When kusachiite (copper bismuth oxide) is calculated with PBEsol+U, the highest LO frequency of the IR-active modes is 547 cm⁻¹.

When MnP-type PtGe (space group Pnma) (-3% biaxial strain in the (001) plane) is calculated with PET-OMat-S (machine-learned potential), the lowest optical phonon frequency at Γ (imaginary shown as negative) is 47.91 cm⁻¹.

We ran DFT-r2SCAN on melt-quenched amorphous Ni–Ta–Al–Si (55 at.% Ni, 20 at.% Ta, 10 at.% Al and 15 at.% Si) (remark: a learned potential made the glass) and found that its harmonic lattice specific heat C_V at 500 K is 0.319 J/g·K and its harmonic lattice specific heat C_V at 600 K is 0.322 J/g·K.

When Rh2DySi2 (space group I4/mmm, no. 139) is calculated with DFT-r2SCAN, the electron-phonon coupling parameter λ_ep is 0.34, the partial λ of the lowest three phonon branches relative to λ_tot is 26 %, the T_c (superconducting, no 4f moments) is 0.00 K, the anisotropic-gap critical temperature with the 4f electrons treated as non-magnetic is 0.00 K, the renormalized Sommerfeld coefficient γ_0(1 + λ_ep) is 6.9 mJ/(K² mol of formula units) and the N(E_F) for both spins is 0.44 per eV per atom.

We ran r2SCAN with HSE06 band edges on Cl at the O position (Cl_O) in monoclinic bismuth oxide (site 4e at 0.27 0.55 0.37) (remark: further charges may be stable) and found that its transition level (+/-) above E_v is 2.73 eV and its transition level (+/-) below E_c is 0.64 eV.

We ran DFT-r2SCAN on Y2RhAu (space group Amm2) and found that its spectral extent of optical hyperbolicity is 0.00 eV and its average interband contribution to Im(ε) in the 800–2500 nm range is 34.

When BeHg2Te3(010) surface (space group Cmc21, no. 36) is calculated with DFT-r2SCAN, the specific surface energy is 0.18 J m-2.

We ran DFT-r2SCAN on Ga12FeDy4 (space group Im-3m, no. 229) and found that its interband contribution to ε_2 at 0.5 eV is 105, its interband contribution to ε_2 at 0.75 eV is 56, its interband contribution to ε_2 at 1 eV is 51, its interband contribution to ε_2 at 1.25 eV is 42, its interband contribution to ε_2 at 1.5 eV is 36 and its interband contribution to ε_2 at 2 eV is 27.

When C at the N position (C_N) in ReBa2LiN4 (space group P21/m, no. 11) (site 2e at 0.38 0.25 0.63) is calculated with r2SCAN with HSE06 band edges, the unpaired-electron count n_unp at a net charge of +3 is 0.00, the unpaired-electron count n_unp at a net charge of +1 is 0.00, the unpaired-electron count n_unp at a net charge of 0 is 1 and the unpaired-electron count n_unp at a net charge of -1 is 0.00.

When Li on Mg's site in Sr2MgTeO6 (space group C2/m) is calculated with r2SCAN with HSE06 band edges, the ZPL of the conduction-band-to-defect transition (initial charge state 0) is 3.67 eV, the lattice reorganization energy λ (e⁻ capture, initial q = 0) is 1.40 eV, the average phonon energy for electron capture in charge state 0 is 54 meV, the lower bound on the Huang–Rhys factor S for electron capture in charge state 0 is 25.8, the classical energy barrier to non-radiative electron capture by the defect in charge state 0 is 0.93 eV and the PL band maximum ħω_max for radiative capture of a CBM electron in charge state 0 is 2.28 eV.

When Mo2RhCo (space group I4/mmm) is calculated with DFT-PBEsol, the bulk modulus is 288 GPa.

We ran r2SCAN+rVV10 on InY3O (space group P1, no. 1) and found that its ΔE_f is -1.53 eV per atom.

When La at the Ba position (La_Ba) in ZnBaPF (space group P4/nmm, no. 129) is calculated with DFT-HSE06 (remark: further charges may be stable), the donor level (+/0) above E_v is 1.21 eV and the donor ionization energy (+/0) is 0.01 eV.

When AuLa3N (space group Ima2, no. 46) is calculated with r2SCAN+rVV10, the principal component of the electric field gradient at the nitrogen site is -0.71 ×10²¹ V/m², the nitrogen electric field gradient (EFG) asymmetry parameter is 0.98, the absolute value of the nuclear quadrupole coupling constant of nitrogen is 0.352 MHz and the maximum nitrogen nuclear quadrupole resonance (NQR) frequency is 0.350 MHz.

When VNiF6 (space group R-3, no. 148) (on the lattice of NiWF6) is calculated with SevenNet-l3i5 (machine-learned potential) (remark: without LO-TO splitting), the highest optical phonon frequency at Γ is 619 cm⁻¹.

We ran PBEsol+DMFT on neutral antisite Ti on the Mg sublattice (Ti_Mg) in TiAg2MgSe4 (space group I-4, no. 82) (32-atom cell) and found that its highest long-lived on-site d-electron moment in the paramagnetic (PM) phase is 1.946 μ_B and its max. d-shell μ_inst is 2.209 μ_B.

We ran SCAN on GaSrBa2LiP2H2S (space group Pmm2, no. 25) and found that its crystal density is 4.27 g/cm3.

When SnMnCu2OSe3 (space group Cm, no. 8) is calculated with DFT-HSE06, the magnetic moment is 0.62 μ_B/atom.

When alpha-calcium fluoride (+1.5% uniaxial strain along [110], other dimensions held) is calculated with DFT-HSE06, the calculated bandgap is 9.32 eV. When unstrained CaF2 (Fm-3m) is measured, the band gap is 11.92 eV.

When SrSeO4 (space group I41/a) (-1.5% biaxial strain in the (001) plane) is calculated with DFT-r2SCAN, the lowest optical phonon frequency at Γ (imaginary shown as negative) is 101.4 cm⁻¹, the relative permittivity ε_r (electronic contribution, averaged over directions) is 2.974, the directionally averaged long-wavelength refractive index is 1.725 and the double refraction (n_e − n_o) is -0.013.

When AuRhNiZr (space group Pmmm, no. 47) is calculated with DFT-r2SCAN, the bare conduction-electron plasma energy E_p is 2.60 eV, the smallest principal value of unscreened ħω_p is 2.40 eV, the lowest volume plasmon energy E_p is 13.16 eV, the solar absorptance of an opaque sample is 41 %, the visible transmittance T_vis at a film thickness of 10 nm is 10 % and the spectral extent of optical hyperbolicity is 0.00 eV.

When Ni3Sr2F10 (space group C2/m, no. 12) is calculated with r2SCAN+U, the effective hole mass parallel to b is 10 mₑ and the hole mass along the a-axis is 26 mₑ.

When Bi4Hf5 (space group I4/m, no. 87) is calculated with r2SCAN+rVV10, the shear modulus μ is 21 GPa and the modulus of elasticity is 58 GPa.

When the (010) surface of FeSbSe (space group P21/c) (9.0 Å film) is calculated with DFT-r2SCAN, the mean nearest-neighbour distance is 2.362 Å, the slab thickness between the outermost nuclei is 7.928 Å and the closest atom–atom distance is 2.263 Å.

When Sn3CoHf5 (space group P63/mcm, no. 193) is calculated with DFT-r2SCAN, the mean Hf Bader volume is 16.3 Å^3, the mean Co Bader volume is 18.3 Å^3 and the mean Sn Bader volume is 27.7 Å^3.

When ZnMg2S3 (space group Cmc21, no. 36) (temperature: 300, grain: 20) is calculated with DFT-r2SCAN, the highest principal lattice thermal conductivity (LTC) at 300 K from an r2SCAN phonon BTE calculation is 16.20 W/mK, the average LTC at 300 K excluding isotope scattering, from r2SCAN Boltzmann transport calculations is 15.07 W/mK, the four-phonon contribution to the total scattering rate of heat-carrying phonons at 300 K (BTE, r2SCAN) is 9.5 %, the thermal-conductivity-weighted median phonon mean free path at 300 K from r2SCAN BTE calculations is 106.8 nm, the aa component of the lattice thermal conductivity tensor at 300 K (BTE with r2SCAN force constants) is 13.18 W/mK and the b-axis lattice thermal conductivity at 300 K from the Boltzmann transport equation with r2SCAN is 14.02 W/mK.

When ZnNb4SiC2 (space group P-6m2, no. 187) is calculated with SevenNet-0 (machine-learned potential), the ΔE_f is -0.51 eV per atom.

We ran DFT-r2SCAN on Ru7Ti4Ge6 (space group Im-3m, no. 229) and found that its principal component of the electric field gradient at the titanium site is 8.13 ×10²¹ V/m², its titanium electric field gradient (EFG) asymmetry parameter is 0.00, its absolute value of the nuclear quadrupole coupling constant of titanium is 48.5 MHz, its maximum titanium nuclear quadrupole resonance (NQR) frequency is 10.4 MHz, its principal component of the electric field gradient at the germanium site is -3.32 ×10²¹ V/m² and its germanium electric field gradient (EFG) asymmetry parameter is 0.00.

When Ni2SrBaO6 (space group P-6m2, no. 187) is calculated with DFT-r2SCAN (remark: signs depend on the cell's orientation), the SHG coefficient d22 is -0.45 pm/V.

When the cubic Au(111)/orthorhombic Ag3PS4(010) interface is calculated with r2SCAN+rVV10 (remark: this method failed a lab check: work of separation), the ideal work of separation is 0.838 J m-2.

When Be at the B position (Be_B) in Ca3B2N4 (space group Pnnm, no. 58) (site 8h at 0.24 0.0 0.26, in the growth that favours it most) is calculated with r2SCAN with HSE06 band edges (remark: further charges may be stable), the formation energy with the Fermi level at midgap is 1.57 eV.

We ran DFT-r2SCAN on SnAuTi (space group P63mc, no. 186) and found that its plasma frequency is 1.12 eV, its v_F,rms is 1.98 ×10⁵ m/s, its ρ_0 × λ is 85.3 ×10⁻¹⁶ Ω m², its ω_p,min is 1.05 eV, its largest principal plasma frequency is 1.25 eV and its ρ_0λ along the best axis is 77.9 ×10⁻¹⁶ Ω m².